DFT results

## I4_1/amd TiO2(101)/Pm-3m LaAlO3(110) heterojunction
r²SCAN+rVV10 with HSE06 band edges results
hole barrier from the film into the substrate: -0.22 eV
electron barrier from the substrate into the film: -1.50 eV

## Sr2CeMnO6 (P2_1/c)
r²SCAN+U shifted to the HSE06 gap results
refractive index n_b at 589 nm: 2.33
n(589 nm) at 9° from c: 2.33
RI at 589 nm (almost normal to the bc plane): 2.34

## scheelite-type LuVO4 (I4_1/a), electron carriers
HSE06 + spin-orbit coupling results
Seebeck coefficient at 600 K and a carrier concentration of 1e+18 cm⁻³: -722 μV/K
Seebeck coefficient at 600 K and a carrier concentration of 1e+19 cm⁻³: -524 μV/K
Seebeck coefficient at 600 K and a carrier concentration of 1e+20 cm⁻³: -328 μV/K
Seebeck coefficient at 600 K and a carrier concentration of 1e+21 cm⁻³: -159 μV/K

## Li2CaBr4 (C2/m)
Boltzmann equation in r²SCAN results
mean phonon Γ/ω at 300 K (r2SCAN BTE): 3.63 %

## Ho2Au5F21 (P-1)
DFT (r2SCAN) results
electron DOS mass m_de: 14 m_e
CB effective density of states at 300 K: 1.3e+21 cm^-3
splitting between the lowest and second-lowest conduction bands: 0.12 eV
m_h*: 30 m_e
m_dh*: 18 m_e
effective density of states at the valence band edge at 300 K: 1.9e+21 cm^-3

## C14H22Cl4N2NiO10 (P-1)
r²SCAN+rVV10 results
electron DOS mass m_de: 9.4 m_e
CB effective density of states at 300 K: 7.2e+20 cm^-3
E(next same-spin CB) − E(lowest CB): 0.21 eV
ΔE from CBM to opposite-spin CBM: 0.29 eV
m_dh*: 11 m_e
effective density of states at the valence band edge at 300 K: 9.5e+20 cm^-3

## Fm-3m RbF(100)/C2/m Al2O3(100) heterojunction
r²SCAN+rVV10 with HSE06 band edges results
hole barrier from the film into the substrate: -2.26 eV
electron barrier from the substrate into the film: -1.16 eV

## Pm-3m YPd3(111)/Fm-3m ZrB12(111)
r²SCAN+rVV10 results
work of separation per unit area: 4.19 J m-2
shortest interatomic distance across the interface: 2.35 Å

## AgAuAlGaSe4 (I-4)
DFT (r2SCAN) results
remark: doubtful: the cell and its end members may not have kept one structure
E_mix (ref. AgAuGa2Se4 and AgAuAl2Se4, both I-4): 1.370 meV per atom

## Y3Pt2Al9 (Immm)
DFT (r2SCAN) results
mean interband ε″ (800–2500 nm): 27

## AuSn2 (Pbca)
DFT (r2SCAN) results
density of states at the Fermi energy including spin-orbit interaction: 0.31 per eV per atom

## TiAuZn2 (Fm-3m)
DFT (PBEsol) results
volume per atom: 14.8 Å3/atom

## Ag2CdSiTe2Se2 (C2)
r²SCAN+rVV10 results
E_f: -0.29 eV atom⁻¹

## MgNaAgSnS4 (I-4), +1.6% uniaxial strain along [001]
hybrid DFT (HSE06) results
calculated direct band gap: 2.599 eV

## Si92H8 glass (at.%, 2.391 g/cc)
r²SCAN with HSE06's shift results
remark: a learned potential made the glass; this method failed a lab check: refractive index
n (λ = 633 nm): 4.345

## Mg4Sc3Ag (P4/mmm), (110) slab, 7.4 Å film
hybrid DFT (HSE06) results
workfunction: 3.85 eV